Computed values

Formula  Space group  Functional  Result
hexagonal YSiB  P-6m2  DFT-r2SCAN  per-atom electron population of the occupied Y(4d) states 2.3; normalized first moment of the occupied Y 4d projected density of states about EF -3.27 eV; per-atom electron population of the occupied Si(3p) states 2.6; normalized first moment of the occupied Si 3p projected density of states about EF -4.97 eV; per-atom electron population of the occupied B(2p) states 2.8; normalized first moment of the occupied B 2p projected density of states about EF -4.62 eV
Zn4As2Se  Cmcm  DFT-r2SCAN  per-atom electron population of the occupied Zn(3d) states 10; normalized first moment of the occupied Zn 3d projected density of states about the VBM -7.31 eV; per-atom electron population of the occupied As(4s) states 1.8; normalized first moment of the occupied As 4s projected density of states about the VBM -11.05 eV; per-atom electron population of the occupied As(4p) states 4.7; normalized first moment of the occupied As 4p projected density of states about the VBM -2.74 eV
Hf2Mo2C3  C2/m  DFT-r2SCAN  per-atom electron population of the occupied Hf(5d) states 2.9; per-atom electron population of the occupied Mo(4d) states 5.0; normalized first moment of the occupied Mo 4d projected density of states about EF -3.40 eV; per-atom electron population of the occupied C(2p) states 3.2; normalized first moment of the occupied C 2p projected density of states about EF -4.38 eV
hexagonal Mg14AlSi  P-6m2  DFT-r2SCAN  per-atom electron population of the occupied Al(3p) states 3.5; normalized first moment of the occupied Al 3p projected density of states about EF -2.69 eV; per-atom electron population of the occupied Si(3p) states 4.0; normalized first moment of the occupied Si 3p projected density of states about EF -2.77 eV
monoclinic Pd3Pt4Zn2  C2/m  DFT-r2SCAN  per-atom electron population of the occupied Pd(4d) states 9.4; normalized first moment of the occupied Pd 4d projected density of states about EF -2.89 eV; per-atom electron population of the occupied Pt(5d) states 9.0; normalized first moment of the occupied Pt 5d projected density of states about EF -3.19 eV; per-atom electron population of the occupied Zn(3d) states 10; normalized first moment of the occupied Zn 3d projected density of states about EF -7.29 eV
monoclinic Sr4Nb5O15  C2/m  DFT-r2SCAN  per-atom electron population of the occupied Nb(4d) states 2.8; normalized first moment of the occupied Nb 4d projected density of states about EF -5.97 eV; per-atom electron population of the occupied O(2p) states 5.0; normalized first moment of the occupied O 2p projected density of states about EF -5.61 eV
monoclinic BaCu(TeO3)2  C2/c  r2SCAN+U  per-atom electron population of the occupied Te(5p) states 2.0; normalized first moment of the occupied Te 5p projected density of states about the VBM -4.01 eV; per-atom electron population of the occupied O(2p) states 5.1; normalized first moment of the occupied O 2p projected density of states about the VBM -2.39 eV
cubic Ta2VIr  Fm-3m  DFT-r2SCAN  per-atom electron population of the occupied Ta(5d) states 4.0; normalized first moment of the occupied Ta 5d projected density of states about EF -3.01 eV; per-atom electron population of the occupied V(3d) states 4.1; normalized first moment of the occupied V 3d projected density of states about EF -1.40 eV; per-atom electron population of the occupied Ir(5d) states 7.7; normalized first moment of the occupied Ir 5d projected density of states about EF -4.50 eV
TbNi2Sb2  P4/nmm  DFT-r2SCAN  per-atom electron population of the occupied Sb(5p) states 3.6; normalized first moment of the occupied Sb 5p projected density of states about EF -4.17 eV
orthorhombic Ni2IrZn8  Cmmm  DFT-r2SCAN  per-atom electron population of the occupied Ni(3d) states 9.1; normalized first moment of the occupied Ni 3d projected density of states about EF -1.77 eV; per-atom electron population of the occupied Ir(5d) states 8.7; normalized first moment of the occupied Ir 5d projected density of states about EF -2.58 eV; per-atom electron population of the occupied Zn(3d) states 10; normalized first moment of the occupied Zn 3d projected density of states about EF -7.46 eV
tetragonal SrIrGe  P4/nmm  r2SCAN+rVV10  per-atom electron population of the occupied Ir(5d) states 8.2; normalized first moment of the occupied Ir 5d projected density of states about EF -3.04 eV; per-atom electron population of the occupied Ge(4s) states 1.6; normalized first moment of the occupied Ge 4s projected density of states about EF -8.98 eV; per-atom electron population of the occupied Ge(4p) states 3.2; normalized first moment of the occupied Ge 4p projected density of states about EF -3.42 eV
Li2Ta2Ir2GaAl  P-4m2  DFT-r2SCAN  per-atom electron population of the occupied Ta(5d) states 4.0; normalized first moment of the occupied Ta 5d projected density of states about the VBM -2.52 eV; per-atom electron population of the occupied Ir(5d) states 7.9; normalized first moment of the occupied Ir 5d projected density of states about the VBM -3.47 eV; per-atom electron population of the occupied Ga(4s) states 1.1; normalized first moment of the occupied Ga 4s projected density of states about the VBM -7.29 eV
orthorhombic RaPrCuS3  Cmcm  r2SCAN+rVV10  per-atom electron population of the occupied Pr(5d) states 2.0; per-atom electron population of the occupied Cu(3d) states 9.7; normalized first moment of the occupied Cu 3d projected density of states about the VBM -1.58 eV; per-atom electron population of the occupied S(3p) states 5.0; normalized first moment of the occupied S 3p projected density of states about the VBM -2.54 eV
triclinic TeSe3O  P1  r2SCAN+rVV10  per-atom electron population of the occupied O(2p) states 4.8; normalized first moment of the occupied O 2p projected density of states about the VBM -4.15 eV
triclinic Pr7C3Br10  P-1  r2SCAN+rVV10  per-atom electron population of the occupied Pr(5d) states 1.9; normalized first moment of the occupied Pr 5d projected density of states about EF -3.70 eV; per-atom electron population of the occupied C(2p) states 3.1; normalized first moment of the occupied C 2p projected density of states about EF -4.28 eV; per-atom electron population of the occupied Br(4p) states 5.3; normalized first moment of the occupied Br 4p projected density of states about EF -5.24 eV
monoclinic Ti3TaFe  C2/m  DFT-r2SCAN  per-atom electron population of the occupied Ti(3d) states 2.9; normalized first moment of the occupied Ti 3d projected density of states about EF -1.62 eV; per-atom electron population of the occupied Ta(5d) states 4.2; normalized first moment of the occupied Ta 5d projected density of states about EF -1.79 eV; per-atom electron population of the occupied Fe(3d) states 6.9; normalized first moment of the occupied Fe 3d projected density of states about EF -1.91 eV
monoclinic La4CoSn2  P2_1/m  DFT-r2SCAN  per-atom electron population of the occupied La(5d) states 2.1; normalized first moment of the occupied La 5d projected density of states about EF -1.73 eV; per-atom electron population of the occupied La(4f) states 0.2; normalized first moment of the occupied La 4f projected density of states about EF -1.43 eV; per-atom electron population of the occupied Co(3d) states 7.9; normalized first moment of the occupied Co 3d projected density of states about EF -1.99 eV
orthorhombic MgRhP  Pnma  DFT-r2SCAN  per-atom electron population of the occupied Rh(4d) states 8.4; normalized first moment of the occupied Rh 4d projected density of states about EF -3.54 eV; per-atom electron population of the occupied P(3p) states 4.0; normalized first moment of the occupied P 3p projected density of states about EF -5.11 eV
orthorhombic CoPt  Pmma  DFT-r2SCAN  per-atom electron population of the occupied Co(3d) states 7.6; normalized first moment of the occupied Co 3d projected density of states about EF -3.01 eV; per-atom electron population of the occupied Pt(5d) states 9.0; normalized first moment of the occupied Pt 5d projected density of states about EF -3.87 eV
cubic W3Fe3C  Fd-3m  DFT-r2SCAN  per-atom electron population of the occupied W(5d) states 5.0; normalized first moment of the occupied W 5d projected density of states about EF -3.27 eV; per-atom electron population of the occupied Fe(3d) states 6.7; normalized first moment of the occupied Fe 3d projected density of states about EF -2.87 eV; per-atom electron population of the occupied C(2p) states 3.3; normalized first moment of the occupied C 2p projected density of states about EF -5.71 eV
hexagonal Mg2TaAlB8  P6/mmm  DFT-r2SCAN  per-atom electron population of the occupied Ta(5d) states 3.8; normalized first moment of the occupied Ta 5d projected density of states about EF -4.49 eV; per-atom electron population of the occupied Al(3p) states 1.4; normalized first moment of the occupied Al 3p projected density of states about EF -8.33 eV; per-atom electron population of the occupied B(2p) states 2.8; normalized first moment of the occupied B 2p projected density of states about EF -5.05 eV
orthorhombic La4SnTe2S  Imma  r2SCAN+rVV10  per-atom electron population of the occupied La(5d) states 2.1; normalized first moment of the occupied La 5d projected density of states about EF -2.75 eV; per-atom electron population of the occupied La(4f) states 0.2; normalized first moment of the occupied La 4f projected density of states about EF -1.97 eV; per-atom electron population of the occupied Sn(5s) states 1.3; normalized first moment of the occupied Sn 5s projected density of states about EF -6.99 eV
La3Al  Pm-3m  DFT-r2SCAN  per-atom electron population of the occupied La(5d) states 2.3; normalized first moment of the occupied La 5d projected density of states about EF -1.10 eV; per-atom electron population of the occupied La(4f) states 0.1; normalized first moment of the occupied La 4f projected density of states about EF -0.78 eV; per-atom electron population of the occupied Al(3p) states 2.1; normalized first moment of the occupied Al 3p projected density of states about EF -1.20 eV
orthorhombic Ca2CuGeSi2  Fmmm  DFT-r2SCAN  per-atom electron population of the occupied Cu(3d) states 9.8; normalized first moment of the occupied Cu 3d projected density of states about EF -3.58 eV; per-atom electron population of the occupied Ge(4s) states 1.4; normalized first moment of the occupied Ge 4s projected density of states about EF -9.09 eV; per-atom electron population of the occupied Ge(4p) states 3.6; normalized first moment of the occupied Ge 4p projected density of states about EF -2.96 eV